Simulation summary

[vdW-DF3-opt2] CsRbV2N4 in F-43m (remark: doubtful): mh* (harmonic average over directions) = 0.264 m0
[PET-OMat-S (machine-learned potential)] Al1 Co1 Cu9 Ni1 in P3m1: lowest zone-center optical phonon frequency (negative if imaginary) = 65.74 cm-1
[r²SCAN] protactinium dicarbide in I4/mmm: C_abs/V of a small sphere in water (400–700 nm) = 21 μm²/μm³, C_abs/V of a small sphere in water (700–1350 nm) = 11 μm²/μm³
[GGA-PBEsol] Ca1 Ir1 Pd1 in Imma: density of electronic states g(E) within roughly 0.2 eV on either side of the Fermi level = 0.567 states/eV per atom, G_VRH = 64.32 GPa, E_Hill = 168.1 GPa, unscreened plasma energy averaged over polarisation directions = 4.389 eV, orientationally averaged ρλ figure of merit = 14.12 10⁻¹⁶ Ω m², Poisson's ratio (Hill) = 0.306
[r2SCAN+rVV10] PbHfBr6 in C2/m: effective electron mass at 6° to the [101] direction = 0.77 m0, effective electron mass at 7° to the [10−1] direction = 1.5 m0, electron effective mass along [010] = 11 m0
[r²SCAN] Ba1 Ga1 Sn1 in P63/mmc: DOS at the Fermi level (SOC included) = 0.44 per eV per atom
[r2SCAN+rVV10 shifted to the HSE06 gap] Cl10 H30 N10 Re1 Ru2 in C2/m: long-wavelength index of refraction = 1.78, high-frequency dielectric constant = 3.16, refractive index at a wavelength of 589 nm = 1.82, Δn(λ → ∞) = 0.067, refractive-index anisotropy at 589 nm = 0.076, photon energy at which the direct absorption coefficient reaches 1 μm⁻¹ = 2.45 eV
[r²SCAN] O6 Pt1 Sr1 Te1 in P312, for T = 300 K: median mean free path of heat carriers = 37 nm, median group velocity of heat-carrying phonons = 2.6 km s⁻¹, median lifetime of heat-carrying phonons = 15 ps
[PET-OMat-S (machine-learned potential)] Al1 La1 Te2 in Pm: E_form = -1.07 eV per atom
[r2SCAN+rVV10] vanadium(V) oxyfluoride in P21/c, self-trapped hole polaron: trapping energy = 1.00 eV, energy level above the valence band maximum = 2.63 eV, lattice distortion energy = 1.63 eV
[EAM (force field)] Ta2W3Ni in C2, at 8 GPa (remark: doubtful: it relaxed to a cell whose proportions differ from the given one's by over 8%): average volume per atom = 15.3 Å^3/atom
[r²SCAN] monoclinic bismuth(III) oxide, ε_biax = -0.8% in the (001) plane: total (electronic + ionic) dielectric constant = 32.1; vs expt.: unstrained Bi2O3 (P21/c): static permittivity = 18.2 (298 K, at 2 MHz)
[r2SCAN with HSE06's shift] amorphous 61.9ZnO–16.8Al2O3–12.3In2O3–9SnO2 (mol%) (remark: a learned potential made the glass): refractive index (633 nm) = 1.942
[r2SCAN and HSE06] TcO2 in P21/c: highest LO frequency of the IR-active modes = 840 cm-1
[r²SCAN] Ag1 Al4 in Immm: Ag 4d partial density of states at the Fermi level per eV per Ag atom = 0.075, Al 3p partial density of states at the Fermi level per eV per Al atom = 0.25
[HSE] Cd2 Cl6 Mg1 in C2/m: calculated energy band gap = 5.21 eV
[HSE] Ir2 Ni1 Pt1 in I-4m2, at the lattice parameters of Ir2CoNi: density of electronic states g(E) within roughly 0.2 eV on either side of the Fermi level = 0.407 states/eV per atom, spin polarization near the Fermi level = -1.19 %, highest spin moment of any atom = 0.912 Bohr magnetons
[r2SCAN with HSE06 band edges] cation-ordered wurtzite Zn3WN4, vacancy on the W sublattice (remark: further charges may be stable): unpaired-spin count for q = -4 = 2
[r2SCAN+rVV10] zinc blende boron nitride: bulk modulus K = 395 GPa; vs expt.: bulk modulus = 369 GPa (cubic)
[MACE-MPA-0 (machine-learned potential)] Nb1 Rh3 V2 in P4/mmm: elastic constant C44 = 95.86 GPa, Poisson's ratio (Hill) = 0.319, longitudinal sound velocity vl (polycrystalline) = 5.985 km s⁻¹, aggregate shear-wave velocity VS = 3.084 km s⁻¹, θD from elastic constants = 421.8 K
[r2SCAN with HSE06 band edges] K3 Na1 O6 Th2 in C2/c, N substitutional on O, Wyckoff position 8f (0.15, 0.27, 0.65): FWHM at 300 K of the luminescence from electron capture by a centre of charge 0 = 0.58 eV
[r²SCAN] Ba1 Ca3 Ga2 in Cmmm: bulk modulus K = 24 GPa
[r²SCAN] Cu1 La2 Mn1 N1 in P4/mmm: interband ε2 averaged over 800–2500 nm = 26
[r²SCAN] Ca4 N4 Si1(100) surface in P21/c, terminated by Ca over N, from the bulk band edges: surface ionization energy = 2.76 eV
[r2SCAN+rVV10] Fm-3m CaF2(111) on Cmcm MgTi2O5(001): W_sep = 0.685 J/m², shortest interfacial contact distance = 1.97 Å, potential step due to the interface dipole = 0.373 eV
[r²SCAN] Cu2 Ir1 Zr1 in I4/mmm: free-carrier plasma energy without interband screening = 4.81 eV, unscreened plasma energy (minimum over polarisation directions) = 3.91 eV, lowest bulk plasmon energy = 15.32 eV, solar-weighted absorptance of an optically thick sample = 48 %, T_vis of a 10 nm film = 15 %, hyperbolic bandwidth = 0.00 eV
[r2SCAN+rVV10] Al(111)–Hf-terminated SrHfO3(010) (orthorhombic perovskite structure) interface (remark: this method failed its lab check): W_sep = 1.11 J/m², effective work of adhesion min(W_sep, 2γ_metal) = 1.11 J/m², angle of contact = 86 degrees
[r²SCAN] F6 Ge1 Zn2 in P-31m: elastic stiffness C11 = 137 GPa, elastic stiffness C12 = 83.2 GPa, elastic stiffness C13 = 70.3 GPa, elastic stiffness C33 = 86.2 GPa, elastic stiffness C44 = 33.9 GPa, elastic stiffness C15 = -7.9 GPa
[r2SCAN+rVV10] C4H3N2O3PZn in P21/c: NN C–H separation = 1.08 Å, NN C–N separation = 1.33 Å, NN P–O separation = 1.52 Å, NN Zn–O separation = 1.96 Å
[r²SCAN] Ta5FeRu6 in Immm: shear modulus μ = 97.9 GPa, E = 261 GPa, Poisson's ratio (μ) = 0.33, D_calc = 14.1 g/cm³, K = 259 GPa, universal elastic anisotropy index = 0.17
[MACE-MPA-0 (machine-learned potential)] silver aluminum oxide in Pna21: E_form = -2.03 eV per atom
[GGA-PBEsol] UCo2Ni2In in P-4m2: E_form = -0.16 eV per atom